Simulation summary

PBEsol+SOC gives a (112̄0)-oriented MnPtGe surface [P6̄m2] (4.2 Å thin film) a calculated band-gap energy of 0.00 eV.

r2SCAN meta-GGA gives Lu6Mn23 [Fm-3m] a magnetic moment per atom of 1.19 Bohr magnetons per atom. Experiment gives Lu6Mn23 (Fm-3m) a saturation moment per atom of 0.317 μB.